Computed values

Formula & Symmetry & System & experiment & Functional & Remark & Theoretical band gap Eg [eV] \\
\hline
K3In3OsO8 & No. 166 & - & - & HSE06 & - & 1.68 \\
CaCd2ZnS4 & No. 160 & on the lattice of CaCd2ZnSe4 & - & LDA & - & 0.98 \\
BaHoAgSe3 & No. 63 & - & - & HSE06 & 4f levels left out & 2.03 \\
orthorhombic lanthanum gallate & No. 62 & - & band gap 4.4 eV (orthorhombic perovskite) & HSE06 & - & 5.42 \\
BaMg2AuCd & I4mm & - & - & HSEsol+SOC & - & 0.00 \\
Cu4Al2InBS8 & No. 5 & +1% biaxial strain in the (001) plane, other dimensions held & - & PBEsol & - & 1.23 \\
Gd3Am2O10 & No. 12 & - & - & HSE06 & - & 0.00 \\
InGa2Al2P5 & No. 119 & - & - & HSE06 & - & 2.08 \\
CrMoO6 & P4/mmm & at 2.5 GPa & - & LDA & - & 0.00 \\
HfNb2Ge & No. 63 & - & - & r2SCAN & - & 0.00 \\
KSn2VF8 & P-1 & - & - & HSE06 & - & 3.45 \\
PdAl2F8 & No. 12 & - & - & HSE06 & doubtful: a missing or small moment may come from starting with too little spin, or none & 2.25 \\
AlB2N3 & No. 36 & - & - & AK13 & - & 5.58 \\
CaLaPH2 & No. 63 & - & - & HSE06 & - & 1.06 \\
SnGeSi6 & No. 25 & at 4 GPa & - & HSE06 & - & 0.69 \\
CsTaCl3 & No. 194 & - & - & HSE06 & - & 0.00 \\